GGA-PBEsol predicts that tetragonal Cs2IrCl4Br2 [I4/mmm] has a unit-cell volume (Z = 2) of 542.0 Å³.
r2SCAN meta-GGA predicts that rhombohedral Co4Mn3 [R-3m] has a unit-cell volume (hexagonal axes) of 212.6 Å³ and a number of atoms in the cell of 21.
GGA-PBEsol gives trigonal CdSe [P3_121] a unit-cell volume of 146.8 Å³, a number of atoms in the cell of 6 and a volume per atom of 24.47 Å³.
HSEsol+SOC predicts that Y3Zn2CdIn6 [C2/m] has a unit-cell volume (Z = 2) of 533.2 Å³.
r2SCAN meta-GGA predicts that monoclinic Mg2Cd2Hg2Te3S3 [C2] has a unit-cell volume of 703.5 Å³ and a number of atoms in the cell of 24.
r2SCAN meta-GGA gives KBr3 [P-1] a unit-cell volume (Z = 2) of 306.4 Å³ and a volume per atom of 38.30 Å³.
GGA-PBEsol gives triclinic ZnAl2SnN4 [P1] a unit-cell volume of 189.8 Å³ and a number of atoms in the cell of 16.
GGA-PBEsol gives tetragonal BaSrBiCl [P4/mmm] a unit-cell volume of 146.4 Å³ and a number of atoms in the cell of 4.
DFT-LDA predicts that hexagonal TaSnSe4 [P-6m2] has a unit-cell volume of 134.0 Å³, a number of formula units Z of 1 and a volume per atom of 22.34 Å³.
SevenNet-0+D3(BJ) (machine-learned potential) gives BaSrTiSnO6 [Pmmm] a unit-cell volume (10 atoms) of 132.3 Å³ and a volume per atom of 13.23 Å³.
HISS predicts that PdAu2InSb [P3m1] (remark: doubtful: it relaxed to a cell whose proportions differ from the given one's by over 8%) has a unit-cell volume (5 atoms) of 102.8 Å³.
PET-MAD-S 1.6+D3(BJ) (machine-learned potential) gives AlSF [P3m1] a unit-cell volume of 56.09 Å³ and a number of atoms in the cell of 3.
r2SCAN meta-GGA predicts that orthorhombic Mo3N2 [Immm] has a unit-cell volume (10 atoms) of 111.1 Å³.
rev-vdW-DF2 gives monoclinic Hf3ZrSe8 [P2/m] a unit-cell volume of 304.3 Å³ and a number of atoms in the cell of 12.
GGA-PBEsol gives Ir2NiCuAl4 [Cmmm] a unit-cell volume (Z = 2) of 206.4 Å³.
r2SCAN meta-GGA predicts that rhombohedral SiC [R-3m] has a unit-cell volume (hexagonal axes) of 131.3 Å³, a number of formula units Z of 6 and a volume per atom of 10.94 Å³.
GGA-PBEsol gives rhombohedral Pb3MgPtTe5 [R3m] a unit-cell volume (hexagonal axes) of 866.2 Å³ and a number of atoms in the cell of 30.
HSE06 hybrid DFT predicts that triclinic RuSn4P4 [P1] has a unit-cell volume (Z = 1) of 196.6 Å³.
HSE06 hybrid DFT gives MoGe2 [Fddd] a unit-cell volume (Z = 8) of 363.2 Å³.
r²SCAN+rVV10 predicts that tetragonal Mg5TeSe4 [I4/m] has a unit-cell volume of 429.0 Å³, a number of atoms in the cell of 20 and a volume per atom of 21.45 Å³.
GGA-PBE predicts that tetragonal BaSrHf2O6 [I-42m] has a unit-cell volume of 289.3 Å³ and a number of formula units Z of 2.
PET-MAD-S 1.6 (machine-learned potential) gives orthorhombic SnC3Si12 [Fmm2] a unit-cell volume of 1050 Å³, a number of atoms in the cell of 64 and a volume per atom of 16.41 Å³.
PET-OMAD-S (machine-learned potential) gives Zn2Cd2S3Se [Cm] a unit-cell volume of 361.8 Å³, a number of formula units Z of 2 and a volume per atom of 22.61 Å³.
GGA-PBEsol predicts that Cs4Au6S5 [P31m] has a unit-cell volume of 486.0 Å³ and a number of formula units Z of 1.
GGA-PBE gives LiZnN [F-43m] a unit-cell volume (Z = 4) of 120.2 Å³.
PET-OMat-S+D3(BJ) (machine-learned potential) predicts that In3GaSe2S2 [R3m] has a unit-cell volume (hexagonal axes) of 636.4 Å³, a number of formula units Z of 3 and a volume per atom of 26.52 Å³.
GGA-PBE predicts that orthorhombic Ho2YMn2Si3 [Cmcm] has a unit-cell volume (Z = 4) of 609.0 Å³.
GGA-PBEsol predicts that Au3Sn2Sb2 [Cm] has a unit-cell volume (Z = 2) of 324.1 Å³ and a volume per atom of 23.15 Å³.
HSE06 hybrid DFT gives tetragonal Pt5SiAs [P4/mmm] a unit-cell volume (7 atoms) of 108.1 Å³.
WC gives TaRu5Si4 [P4/mmm] a unit-cell volume of 131.0 Å³ and a number of formula units Z of 1.
GGA-PBEsol gives tetragonal ZrTiGe [I4/mmm] a unit-cell volume of 210.6 Å³ and a number of formula units Z of 4.
MACE-MPA-0 (machine-learned potential) predicts that KBiZr2O6 [Pmm2] has a unit-cell volume (Z = 1) of 151.0 Å³ and a volume per atom of 15.10 Å³.